Computed values

Y2IrCuGa4 (Amm2) was studied in DFT-r2SCAN, where its Re ε_r at 633 nm wavelength equals 1.8 and its imaginary part of the dielectric function at 633 nm equals 21.
Sn5PbTe6 (P-31m) was studied in LAK, where its ΔH_f equals -0.16 eV per atom.
Rb2KUF6 (P2_1/c) was studied in r2SCAN+U, where its calculated bandgap equals 0.88 eV.
Within DFT-HSE06, Ag2Hg7P8Br6 (C2/m) is found to have a calculated bandgap of 1.53 eV.
Within r2SCAN+rVV10 with HSE06 band edges, the CuZn(110)/single-layer SnSe contact (remark: this method failed a lab check: a barrier's change between two contacts, against spectra) is found to have an n-type barrier height of 0.719 eV and a p-type barrier height of 0.826 eV.
AlSiS3 (P-31m) was studied in r2SCAN+rVV10, where its average net Bader charge per Al atom equals 2.33 e, its average net Bader charge per Si atom equals 1.99 e and its average net Bader charge per S atom equals -1.44 e.
non-crystalline 55.8HfO2·16.3Al2O3·27.9SiO2 was studied in DFT-r2SCAN (remark: a learned potential made the glass), where its static relative permittivity ε_r equals 11.723.
Within HSE12, a neutral vacant cesium site (site 1 of 3) in Cs4H3Br (Pmmm) (32 atoms per supercell) is found to have a calculated widest DOS gap near the Fermi level E_F of 3.556 eV, a total magnetic moment per cell of 1 Bohr magnetons and a highest spin moment of any atom of 0.178 Bohr magnetons.
The (10-10) surface of LiMg4Ru2H13 (P63/mmc) (ending in half a plane of Mg4H6 over 4 H, from the bulk band edges) was studied in DFT-r2SCAN, where its conduction band minimum below the vacuum level equals 1.82 eV.
Within r2SCAN+rVV10, CsBeBr3 (C2/m) is found to have an energy above the convex hull of 0.0 meV/atom, an E_coh per atom of 3.40 eV per atom and a theoretical density of 3.99 g/cm3.
Within DFT-PBEsol, Fe2Ni (I4/mmm) is found to have a theoretical density of 8.70 g/cm3, a decomposition energy ΔE_d (compound minus competing phases) of 55 meV/atom and a N(E_F) of 0.76 per eV per atom.
AuS2Cl (C222_1) (uniaxial strain ∥ [100]: +1%) was studied in r2SCAN+D3(BJ), where its calculated E_g^dir equals 1.206 eV.
Fr2NaAsBr6 (Fm-3m) was studied in DFT-HSE06, where its calculated bandgap equals 3.19 eV.
Within DFT-r2SCAN, AgTaP2O6(P2O7) (P212121) (remark: signs depend on the cell's orientation) is found to have a linear electrooptic coefficient r52 (electronic only) of 0.03 pm/V, a linear electrooptic coefficient r63 (electronic only) of 0.03 pm/V and a linear electrooptic coefficient r41 (electronic only) of 0.03 pm/V.
Within DFT-r2SCAN, Y2Se3 (R-3c) is found to have a lowest optical-branch frequency at the BZ center (negative for an imaginary mode) of 64.81 cm⁻¹, a directionally averaged lattice thermal conductivity κ_L at 300 K of 3.805 W/mK, a 300 K lattice thermal conductivity (LTC) transverse to the c axis of 3.275 W/mK, a lattice thermal conductivity in the c direction at 300 K of 4.864 W/mK and a κ_l,avg (300 K, no isotope scattering) of 3.851 W/mK.
Within r2SCAN with HSE06's shift, non-crystalline Sn10Te90 (remark: a learned potential made the glass) is found to have a n at 1550 nm of 5.271.
Within r2SCAN+U, KMnMo2O8 (P-1) is found to have an energy above the convex hull of 1 meV/atom and a theoretical density of 3.50 g/cm3.
Ba2Ca2As2O (I4/mmm) (at T = 300 K) was studied in r2SCAN+rVV10, where its cubic anharmonic force as a percentage of the harmonic force at classical thermal displacements equals 16, its % of heat-carrying phonon scattering from 4ph processes equals 8 and its percent of lattice heat conduction due to interband phonon tunneling equals 3.
Within r2SCAN+U, Mn2InTaO6 (R3) (at T = 300 K) is found to have a cutoff frequency for 50% of the phonon heat transport of 54 cm⁻¹ and a cutoff frequency for 90% of the phonon heat transport of 145 cm⁻¹.
Within DFT-r2SCAN, ErZnTl (P6_3/mmc) is found to have a Re ε_r at 633 nm wavelength of -3.8 and an imaginary part of the dielectric function at 633 nm of 18.
Within r2SCAN+rVV10, P6_3mc CdSe(11-20) on a Cmcm Al2TiO5(011) substrate, lattice match 2 is found to have a work of separation (WoS) of 0.273 J m-2, a minimum interfacial distance of 2.54 Å and an interface dipole of 0.0649 eV.
Within SOGGA, Sr2AlNbO6 (Fm-3m) is found to have a lowest optical-branch frequency at the BZ center (negative for an imaginary mode) of -28.27 cm⁻¹.
Within DFT-r2SCAN, Ba2Au4Ge3Bi (P-4m2) is found to have an occupation n_5p per Ba atom of 6.0, an occupied Ba 5p band center relative to the Fermi level of -13.56 eV, an occupation n_5d per Au atom of 9.7, an occupied Au 5d band center relative to the Fermi level of -4.76 eV, an occupation n_4s per Ge atom of 1.7 and an occupied Ge 4s band center relative to the Fermi level of -8.27 eV.
DyS2 (P4/nmm) was studied in DFT-r2SCAN, where its spectral width of the indefinite-permittivity range equals 1.98 eV and its ⟨ε_2^inter⟩ (800–2500 nm) equals 1.2.